First-principles data

Within r2SCAN+rVV10, OF2 (Pnma) is found to have an energy spacing of the two uppermost valence bands of 0.00 eV.